When Ba₂Sr₂Bi₂O (I4/mmm) is calculated with G₀W₀@HSE06 with spin-orbit coupling, the inversion energy by G0W0 (negative if inverted) is 0.85 eV and the margin of the class by G0W0 is 0.85 eV.
We ran G₀W₀@HSE06 with spin-orbit coupling on hexagonal-diamond Ge (P6₃/mmc) and found that its inversion energy by G0W0 (negative if inverted) is 0.48 eV, its margin of the class by G0W0 is 0.48 eV and its lasting inversion energy by G0W0 is 0.48 eV.